C$_{12}$H$_{17}$ClO$_3$ (#2)
functional: r2SCAN+rVV10
hole effective mass along [101]: 20 m0
hole effective mass at 22° from [10−1]: 28 m0

Sr$_4$RhTaO$_8$ (#65)
functional: r2SCAN
m$_h$* along a: 1.4 m0
c-axis hole effective mass: 1.4 m0
b-axis hole mass m$_h$,b: 17 m0